DFT results

| crystal | space group | method | result |
|---|---|---|---|
| Mo₂Te₃Se | Pm | r2SCAN+rVV10 | unit cell volume 151.1 Å³; number of formula units Z 1; volume per atom 25.19 Å³ |
| FeNi | P6̄m2 | MACE-MPA-0 (machine-learned potential) | unit cell volume 22.81 Å³; number of atoms in the cell 2 |
| SnSi₄ | R3m | PET-OMat-S (machine-learned potential) | volume of the conventional unit cell (hexagonal axes) 695.1 Å³; number of formula units Z 6 |
| SbGa3Se4Te2 | Cm | PET-MAD-S 1.6 (machine-learned potential) | cell volume (Z = 2) 594.6 Å³ |
| Ni₃Nb₂Si Laves phase | - | r2SCAN meta-GGA | volume of the conventional unit cell (Z = 2) 155.2 Å³ |
| Ba2CaMoO6 | C2/m | SevenNet-l3i5 (machine-learned potential) | conventional cell volume 307.3 Å³; number of formula units Z 2 |
| AlMnBa₂N₃ | P1 | r2SCAN meta-GGA | unit cell volume 601.4 Å³; number of formula units Z 4 |
| GeO₂ | I4₁/amd | rigid-ion Morse (force field) | volume of the conventional unit cell (Z = 4) 122.3 Å³; volume per atom 10.19 Å³ |